Simulation summary

CuCr3O8 in #12 was studied in r2SCAN, where its volume of the unit cell (Z = 2) equals 281.3 Å³ and its volume per atom equals 11.72 Å³.
BaSr9Ca2 in #123 was studied in r2SCAN, where its volume of the unit cell equals 667.1 Å³ and its number of formula units Z equals 1.